DFT results

formula, space group, functional, R at λ = 450 nm [%], R at λ = 550 nm [%], R at λ = 633 nm [%], R at λ = 650 nm [%]
monoclinic Y₂NiSi, P2₁/m, r2SCAN, 43, 52, 50, 49
Ba2Au3GaSn4, P-4m2, r2SCAN, 52, 54, 54, 54
monoclinic Ca₂ZnGa₂, C2/m, r2SCAN, 51, 56, 58, 58
PtAu2Sn2Sb2, C2/m, r2SCAN, 68, 66, 66, 66
Na3Au2Sn4, C2/m, r2SCAN, 60, 56, 51, 50
tetragonal MgCoGe, P4/nmm, r2SCAN, 39, 43, 46, 49
orthorhombic ordered Ba₀.₅Sr₀.₅RhIn₂, Amm2, r2SCAN, 44, 50, 52, 54
tetragonal Sr₂CaCu₂, P4/mbm, r2SCAN, 54, 58, 66, 69
Zr4ZnC2, Cmcm, r2SCAN, 39, 41, 41, 42
hexagonal La₁₀Sn₃P₃, P6̄2m, r2SCAN, 43, 43, 46, 47
tetragonal Sc₄RuIr, P4/mmm, r2SCAN, 38, 43, 52, 53
tetragonal Y₄CO₂N, I4/mmm, r2SCAN, 22, 27, 24, 24
tetragonal TiZnAl₂, P4/mmm, r2SCAN, 48, 55, 50, 50
tetragonal SrMg₂PtAu, I4mm, r2SCAN, 48, 67, 65, 63
Mg8Pd2Sn, C2/m, r2SCAN, 77, 77, 77, 77
Ti4MoC5, R-3m, r2SCAN, 47, 44, 42, 42
LaCuAl4, Cmcm, r2SCAN, 65, 63, 63, 63
trigonal YMgPt₂Al₂, P3̄m1, r2SCAN, 40, 56, 60, 61
tetragonal V₄Mn₅Si, P4/mmm, r2SCAN, 48, 48, 51, 51
trigonal Y₃As₂Se, P3̄m1, r2SCAN, 32, 26, 24, 22
tetragonal MgVRu₂, P4/mmm, r2SCAN, 61, 59, 58, 58
orthorhombic Sc₅Pd₆Zn, Immm, r2SCAN, 28, 38, 55, 60
tetragonal Tb₂Pd₂In, P4/mbm, r2SCAN, 48, 47, 51, 52
hexagonal Ti₃MnCu₂Al₃, P6̄2m, r2SCAN, 51, 57, 62, 62